ScAlO3 [R-3] was studied in r2SCAN+D3(BJ)-ATM, where its unit cell volume (hexagonal axes) equals 299.1 Å³ and its number of atoms in the cell equals 30. MoRhAg [No. 44] was studied in PET-OMat-S (machine-learned potential), where its unit cell volume (Z = 2) equals 93.22 Å³. La2Mo2Al2C [C2/m] was studied in MACE-MPA-0 (machine-learned potential), where its cell volume V equals 282.5 Å³ and its number of atoms in the cell equals 14. Sr₃Zn₄Si₄ [No. 71] was studied in r²SCAN, where its unit cell volume equals 472.1 Å³, its number of atoms in the cell equals 22 and its volume per atom equals 21.46 Å³.